parkerite-type Bi$_{2}$Pd$_{3}$Se$_{2}$, holes
functional: r2SCAN+SOC
remark: The undoped crystal's own electrons and holes change the coefficient by 10 μV/K or more up to 10²¹ per cm³ at 300 K, up to 10²¹ at 600 K and up to 10²¹ at 900 K, and the second set's often at heavier doping and lower temperature too. Those values, of which some even have their sign reversed, hang on the overlap, and on giving electrons and holes the same relaxation time. r2SCAN can close a real gap. HSE06 gives these bands no gap
thermopower S with 1e+18 carriers/cm³ at room temperature: -6 uV/K
thermopower S with 1e+19 carriers/cm³ at room temperature: -6 uV/K
thermopower S with 1e+20 carriers/cm³ at room temperature: -7 uV/K
thermopower S with 1e+21 carriers/cm³ at room temperature: -11 uV/K

Ag$_{2}$BaSiSe$_{4}$ (I$\bar{4}$2m, No. 121), holes
functional: HSE06+SOC
thermopower S with 1e+18 carriers/cm³ at room temperature: 383 uV/K
thermopower S with 1e+19 carriers/cm³ at room temperature: 194 uV/K
thermopower S with 1e+20 carriers/cm³ at room temperature: 60 uV/K

Cu$_{3}$KSe$_{2}$ (C2/m, No. 12), holes
functional: HSE06+SOC
thermopower S with 1e+18 carriers/cm³ at room temperature: 572 uV/K
thermopower S with 1e+19 carriers/cm³ at room temperature: 374 uV/K
thermopower S with 1e+20 carriers/cm³ at room temperature: 176 uV/K
thermopower S with 1e+21 carriers/cm³ at room temperature: 38 uV/K

SrInAsO (P63mc), electrons
functional: r2SCAN+SOC
thermopower S with 1e+18 carriers/cm³ at room temperature: -257 uV/K
thermopower S with 1e+19 carriers/cm³ at room temperature: -96 uV/K
thermopower S with 1e+20 carriers/cm³ at room temperature: -30 uV/K